formula	space group	theory	remark	magnetic moment [μ_B/atom]
Ni$_2$CoMn	Pmmm	DFT (PBEsol)	-	0.00
Zr$_5$ScN$_8$	C2/m	r2SCAN meta-GGA	-	0.00
gamma-Nb$_5$Si$_3$	-	r2SCAN meta-GGA	-	0.00
TiP	I4$_1$md	r2SCAN+rVV10	the magnetic order is undecided	0.36
IrKO$_3$	Pm-3m	r2SCAN meta-GGA	-	0.39
PaEuP$_2$	R-3m	r2SCAN meta-GGA	-	0.00
ZrAl3-type Pd$_3$Mn	-	vdW-DF-C09	not the ground state	1.13
In$_5$Mg$_2$	C2/c	r2SCAN meta-GGA	-	0.00